Computed values

β-LiAg (#221); r2SCAN with spin–orbit coupling (remark: The undoped crystal's own electrons and holes change the coefficient by 10 μV/K or more up to 10²⁰ per cm³ at 300 K, up to 10²¹ at 600 K and up to 10²¹ at 900 K, and the second set's often at heavier doping and lower temperature too. Those values, of which some even have their sign reversed, hang on the overlap, and on giving electrons and holes the same relaxation time. r2SCAN can close a real gap. HSE06 gives these bands no gap); intrinsic carrier concentration ni at T = 300 K 7.2e+21 cm⁻³; intrinsic carrier concentration ni at T = 600 K 7.2e+21 cm⁻³; intrinsic carrier concentration ni at T = 900 K 7.3e+21 cm⁻³
Ba7In2Se6F8 (#12); r2SCAN with spin–orbit coupling; intrinsic carrier concentration ni at T = 900 K 4.3e+15 cm⁻³
HoAuGe (#186); r2SCAN with spin–orbit coupling (remark: The undoped crystal's own electrons and holes change the coefficient by 10 μV/K or more up to 10²⁰ per cm³ at 300 K, up to 10²⁰ at 600 K and up to 10²⁰ at 900 K, and the second set's often at heavier doping and lower temperature too. Those values, of which some even have their sign reversed, hang on the overlap, and on giving electrons and holes the same relaxation time. r2SCAN can close a real gap. In the DFT code and without spin-orbit coupling, HSE06 gives these bands no gap); intrinsic carrier concentration ni at T = 300 K 1.6e+20 cm⁻³; intrinsic carrier concentration ni at T = 600 K 2.1e+20 cm⁻³; intrinsic carrier concentration ni at T = 900 K 2.9e+20 cm⁻³
AgBiZnO4 (#74); r2SCAN with spin–orbit coupling (remark: The undoped crystal's own electrons and holes change the coefficient by 10 μV/K or more up to 10²¹ per cm³ at 300 K, up to 10²¹ at 600 K and up to 10²¹ at 900 K, and the second set's often at heavier doping and lower temperature too. Those values, of which some even have their sign reversed, hang on the overlap, and on giving electrons and holes the same relaxation time. r2SCAN can close a real gap. HSE06 gives these bands a gap of 0.37 eV; The holes are so heavy that they may hop rather than move in bands, which the calculation assumes); intrinsic carrier concentration ni at T = 300 K 1.2e+20 cm⁻³; intrinsic carrier concentration ni at T = 600 K 2.4e+20 cm⁻³; intrinsic carrier concentration ni at T = 900 K 3.8e+20 cm⁻³
Na2PdP2O7 (#15); r2SCAN with spin–orbit coupling (remark: The holes are so heavy that they may hop rather than move in bands, which the calculation assumes); intrinsic carrier concentration ni at T = 900 K 1e+16 cm⁻³
Pb2PdBr6 (#14); r2SCAN with spin–orbit coupling (remark: The undoped crystal's own electrons and holes change the coefficient by 10 μV/K or more up to 10¹⁸ per cm³ at 900 K, and the second set's often at heavier doping and lower temperature too. Those values hang on the gap, and on giving electrons and holes the same relaxation time. r2SCAN usually makes a gap too narrow. HSE06 gives these bands a gap of 2.34 eV); intrinsic carrier concentration ni at T = 600 K 2.8e+15 cm⁻³; intrinsic carrier concentration ni at T = 900 K 3.3e+17 cm⁻³
NbO2I (#62); HSE06 with spin–orbit coupling; intrinsic carrier concentration ni at T = 900 K 6.3e+15 cm⁻³